Simulation summary

Fe₃Cu₂F₁₀ (C2/m) / r2SCAN+U / cell volume V (30 atoms) 361.2 Å³ / volume per atom 12.04 Å³
V₂NbTaO₁₀ (P2₁/c) / r2SCAN+rVV10 / cell volume V 886.5 Å³ / number of formula units Z 4